| Compound | Symmetry | System | Functional | Remark | Calculated bandgap energy [eV] |
|---|---|---|---|---|---|
| V4Fe7RhSi4 | P-43m | - | PBEsol+DMFT | - | 0.00 |
| MgSbF5 | Immm | - | PBEsol | doubtful | 2.26 |
| Ti3VC3 | Cmcm | (001) surface, 4.3 Å film | HSE06 | - | 0.00 |
| ordered CdS0.2Te0.8 | Imm2 | - | HSE06 | - | 1.33 |
| PtPd5 | Cmmm | - | HSE06 | - | 0.00 |
| Li3WO4 | P-1 | - | HSE06 | - | 2.00 |
| Ag0.125Cu0.875GaS2 | I-42d | random substitutional alloy | HSE06 | - | 2.11 |
| Ti2SiMoC4 | P3m1 | -2% biaxial strain parallel to (0001) | HSE06 | - | 0.00 |